Calculated properties

We ran r²SCAN on CaRuGa5 (space group P4/mmm) and found that its ε″ (interband, 3 eV) is 15 and its ε″ (interband, 5 eV) is 6.4.